Calculated properties

Calculations on La$_{2}$AuAlSe$_{5}$ in Cmc2$_{1}$ with r2SCAN+rVV10 yield a V/N of 24.9 Å³/atom.
Calculations on Zr$_{3}$C$_{2}$Sb in P6$_{3}$/mmc with r²SCAN yield a C-site V$_{zz}$ of 0.37 ×10²¹ V/m², an asymmetry parameter of the electric field gradient at C of 0.00, a Sb-site V$_{zz}$ of -23.0 ×10²¹ V/m², an asymmetry parameter of the electric field gradient at Sb of 0.00, a magnitude of C$_{Q}$(Sb) of 302 MHz and a highest Sb NQR frequency of 90.5 MHz.
Calculations on Tl2PbGeCl6 in C2/m with r2SCAN+rVV10 yield a Tl-site V$_{zz}$ of -5.13 ×10²¹ V/m², an asymmetry parameter of the electric field gradient at Tl of 0.27, a Pb-site V$_{zz}$ of 5.76 ×10²¹ V/m², an asymmetry parameter of the electric field gradient at Pb of 0.82, a Ge-site V$_{zz}$ of 0.72 ×10²¹ V/m² and an asymmetry parameter of the electric field gradient at Ge of 0.78.
Calculations on NaBNH5 in Pbca with r2SCAN+rVV10 yield an averaged Na self-IFC of 46 N/m, an averaged B self-IFC of 487 N/m, an averaged N self-IFC of 679 N/m and an averaged H self-IFC of 188 N/m.
Calculations on Mg2Pd2Zn15 in R-3m with r²SCAN yield a DOS at the Fermi level of 0.22 per eV per atom.
Calculations on La$_{2}$ScGe$_{2}$ in P4/mbm with r²SCAN yield a density of 5.92 g/cm3.
With r2SCAN with spin–orbit coupling, we obtain for Ge8Te7Se in R3m (remark: The undoped crystal's own electrons and holes change the coefficient by 10 μV/K or more up to 10¹⁸ per cm³ at 600 K and up to 10¹⁹ at 900 K, and the second set's often at heavier doping and lower temperature too. Those values hang on the gap, and on giving electrons and holes the same relaxation time. r2SCAN usually makes a gap too narrow. HSE06 gives these bands a gap of 0.52 eV) an undoped conductivity σ divided by scattering time τ at 300 K of 0.0022 ×10¹⁸ per Ω m s, an undoped conductivity σ divided by scattering time τ at 600 K of 0.20 ×10¹⁸ per Ω m s and an undoped conductivity σ divided by scattering time τ at 900 K of 1.3 ×10¹⁸ per Ω m s.
Calculations on the R$\bar{3}$m strontium cyanamide (11$\bar{2}$0)/R$\bar{3}$c alumina(01$\bar{1}$2) interface with r2SCAN+rVV10 with HSE06 band edges yield a VBO (SrCN$_{2}$ relative to Al$_{2}$O$_{3}$) of 0.703 eV and a CBO (SrCN$_{2}$ relative to Al$_{2}$O$_{3}$) of -3.08 eV.
Calculations on Ba2Pt6SiAs in R-3m with r²SCAN yield an As 4s PDOS per atom integrated over occupied states of 1.5, a normalized first moment of the occupied As 4s projected density of states about E$_{F}$ of -12.90 eV, an As 4p PDOS per atom integrated over occupied states of 3.8 and a normalized first moment of the occupied As 4p projected density of states about E$_{F}$ of -4.98 eV.
With PBEsol, we obtain for the (11$\bar{2}$3) facet of MgVMo$_{3}$N$_{6}$ in P6$_{3}$22 a surface energy of 2.32 J/m2.
Calculations on SnSi$_{2}$Ge$_{3}$ in C222$_{1}$ with r²SCAN yield a V/N of 23.5 Å³/atom.
Calculations on KSb$_{4}$O$_{6}$I in P6/mmm with r²SCAN yield an effective mass of electrons in the (001) plane of 0.55 m_e and a c-axis electron effective mass of 1.3 m_e.
With r2SCAN with spin-orbit coupling, self-consistent, we obtain for MgCr3Te6 in P-31m a MCA constant K from self-consistent r2SCAN calculations of 2.68 MJ/m³ and a magnetocrystalline anisotropy energy per magnetic site in r2SCAN with self-consistent spin-orbit coupling of 1.422 meV.
Calculations on Ti3MoCo4 in R-3m with r²SCAN yield a ΔH$_{f}$ of -0.30 eV atom⁻¹.
With r²SCAN, we obtain for CaY2O4 in Fd-3m a density of 4.23 g/cm3, a ΔE vs. competing phases of 57 meV atom⁻¹ and a cohesive energy of the solid of 6.73 eV atom⁻¹.
With r²SCAN, we obtain for Ca$_{2}$BiO$_{2}$(AsO$_{4}$) in Cmc2$_{1}$ a highest linear electro-optical (Pockels) coefficient of 1.21 pm/V, a maximum electro-optic figure of merit n³r of 7.46 pm/V and a largest n³r divided by the dielectric constant along the field of 0.50 pm/V.
With PBEsol+DMFT at 600 K with a fixed double counting, paramagnetic, we obtain for MnTa$_{19}$Nb$_{4}$S$_{16}$ in Pm (double counting: fixed, bands: pbesol, kelvin: 600) a PM-state E$_{gap}$ (DMFT) of 0.0 eV, a maximum single-axis long-lived local moment of the paramagnetic phase from DMFT of 1.97 μ_B and a largest DMFT instantaneous local moment m$_{inst}$ along the spin quantisation axis of 2.69 μ_B.
Calculations on the Pmn2$_{1}$ Cu$_{2}$HgSiSe$_{4}$(010)/R$\bar{3}$m Ba$_{2}$NF(0001) interface with r2SCAN+rVV10 with HSE06 band edges yield a VBO (Cu$_{2}$HgSiSe$_{4}$ relative to Ba$_{2}$NF) of -0.617 eV and a CBO (Cu$_{2}$HgSiSe$_{4}$ relative to Ba$_{2}$NF) of -1.42 eV.
With r²SCAN, we obtain for La$_{2}$CdSi$_{2}$ in Immm a V/N of 25.1 Å³/atom.
Calculations on a zinc-for-germanium substitution in V$_{5}$B$_{2}$Ge in Fmmm (1-in-4 replacement) with PBEsol (remark: doubtful: it relaxed to a cell whose proportions differ from the given one's by over 8%) yield a DOS within ~0.4 eV of E$_{F}$ of 0.555 states/eV per atom.
With r²SCAN, we obtain for ordered NiGa$_{0.5}$Al$_{1.5}$ in P$\bar{4}$m2 a mean Bader atomic volume of nickel of 24.2 Å3, a mean Bader atomic volume of gallium of 16.5 Å3 and a mean Bader atomic volume of aluminum of 8.1 Å3.
Calculations on amorphous P5Te52Se43 with r2SCAN+rVV10 (remark: a learned potential made the glass) yield a harmonic heat capacity at 500 K of 0.241 J/g·K and a harmonic heat capacity at 600 K of 0.242 J/g·K.
Calculations on Y$_{2}$CuAu$_{3}$Al$_{4}$ in P$\bar{4}$m2 with r²SCAN yield an average QTAIM charge of Y of 1.76 e, an average QTAIM charge of Cu of -1.05 e, an average QTAIM charge of Au of -2.95 e and an average QTAIM charge of Al of 1.59 e.
With r2SCAN+U shifted to the HSE06 gap, we obtain for CaMg$_{14}$FeO$_{16}$ in P4/mmm a refractive index in the long-wavelength limit of 1.76, a high-frequency dielectric constant ε$_{∞}$ of 3.09, a refractive index at 589 nm of 1.78, an optical birefringence (λ → ∞) of 0.013, a birefringence at 589 nm of 0.015 and an Abbe number (ν$_{d}$) of 50.
With r2SCAN+SOC, we obtain for the (10$\bar{1}$0) facet of LaCuGa in P$\bar{6}$2m (18.2-Å-thick slab) a work function φ of 2.73 eV.
Calculations on Al on La's site next to N on O's site in hexagonal La2O3 in P-3m1 with PBE0 yield a metastable (+2/+1) thermodynamic transition level above the valence band edge of 2.70 eV.
Calculations on electron carriers in Ca$_{6}$TiO$_{8}$ in Fm$\bar{3}$m with r2SCAN with spin–orbit coupling yield a thermopower S with 1e+18 carriers/cm³ at 300 K of -679 μV/K, a thermopower S with 1e+19 carriers/cm³ at 300 K of -481 μV/K, a thermopower S with 1e+20 carriers/cm³ at 300 K of -288 μV/K and a thermopower S with 1e+21 carriers/cm³ at 300 K of -122 μV/K.
With r²SCAN, we obtain for HfNi4Zn8 in I4/mmm a mean Bader atomic volume of hafnium of 15.0 Å3, a mean Bader atomic volume of nickel of 12.8 Å3 and a mean Bader atomic volume of zinc of 13.2 Å3.
Calculations on Sr$_{3}$Ir$_{4}$In$_{4}$ in I$\bar{4}$3m with r²SCAN yield a shortest Ir–In bond length of 2.59 Å and a shortest Sr–In bond length of 3.36 Å.
Calculations on Sr$_{2}$ZnO$_{3}$ in Pnma (T = 300 K) with r²SCAN yield a third-order force as a percentage of the second-order force for classical thermal displacements of 20, a four-phonon percentage of the total scattering rate of heat-carrying phonons of 5 and a coherence contribution to lattice thermal conductivity in percent of 9.
With r²SCAN, we obtain for Rb$_{3}$LaAc$_{2}$O$_{6}$ in C2/m a B of 62.7 GPa.
Calculations on ordered AlP$_{0.6}$Sb$_{0.4}$ in R3m (-3% biaxial strain parallel to (10$\bar{1}$0)) with r2SCAN+D3(BJ) yield a calculated E$_{gap}$ of 0.00 eV.